Calculated properties

Co4Pt5Ni (P2/m)
functional: PBEsol
total magnetic moment per atom: 1.0 μ_B/atom

A15 Cr3Si
functional: revTPSS
DOS within ~0.2 eV of E_F: 0.667 states/eV per atom

Sc5SiSeS3 (Cm)
functional: PET-MAD-S 1.6 (machine-learned potential)
θ_D from elastic constants: 497.0 K

La2RuAg (P2/m)
functional: r2SCAN
elastic constant C46: 5.0 GPa

C10H14N8O4S2 (P21/c), point defect V_N, position 4e, fractional coordinates 0.04, 0.16, 0.6, with the crystal's decomposition phases as atomic reservoirs
functional: r2SCAN+rVV10 with HSE06 band edges
remark: further charges may be stable
defect formation energy at the valence band maximum (q = +1): 1.24 eV
defect formation energy at the valence band maximum (q = 0): 2.75 eV
defect formation energy at the valence band maximum (q = -1): 5.38 eV

Pt (I4/mmm)
functional: r2SCAN
Fermi-level DOS projected onto Pt 5d orbitals (per eV per Pt atom): 0.90

Fr2LiGdI6 (Fm-3m)
functional: r2SCAN+rVV10
VB effective density of states at 300 K: 2.5e+20 cm⁻³
splitting between the top valence band and the next same-spin band: 0.00 eV
depth of the opposite-spin valence-band top below the VBM: 0.01 eV

V3(PO4)2 (P4332)
functional: r2SCAN+U
total magnetic moment per atom: 0.0 μ_B/atom

Na3Y3MnS8 (R-3m)
functional: r2SCAN shifted to the HSE06 gap
RI (long-wavelength limit): 2.44
clamped-ion dielectric permittivity ε(∞): 5.94
refractive index at 589 nm: 2.54
double refraction at long wavelengths: 0.228
double refraction for 589 nm light: 0.387
direct-transition absorption onset at α = 1 × 10⁴ cm⁻¹: 1.62 eV

K3Mn2Br5Cl2 (I4/mmm)
functional: r2SCAN+U+rVV10
per-atom electron population of the occupied K(3p) states: 6.0
occupied K 3p band center relative to the valence band maximum: -12.44 eV
per-atom electron population of the occupied Mn(3d) states: 5.2
occupied Mn 3d band center relative to the valence band maximum: -2.88 eV
per-atom electron population of the occupied Br(4p) states: 5.7
occupied Br 4p band center relative to the valence band maximum: -1.68 eV

In2Ga3O6N (P3m1)
functional: r2SCAN
V/N: 12 Å³/atom

Hf5Sn3O (P63/mcm)
functional: r2SCAN
D(E_F) with spin-orbit interaction: 0.48 per eV per atom

film of VB on InGaAs2 (001)
functional: r2SCAN with HSE06 band edges
remark: this method failed its lab check
Schottky barrier Φ_n: 0.01 eV
Schottky barrier Φ_p: 0.51 eV

ethylene glycol (C2H6O2), point defect F_O, 4a position, fractional coordinates 0.23, 0.51, 0.65, equilibrated with the crystal's decomposition phases
functional: r2SCAN+rVV10 with HSE06 band edges
defect formation enthalpy with the Fermi energy at midgap: 0.68 eV

RuAsTe (P21/c)
functional: r2SCAN
r2SCAN high-frequency relative permittivity: 18.07

Ti3Zn2N (P4132)
functional: r2SCAN
bulk modulus K: 155 GPa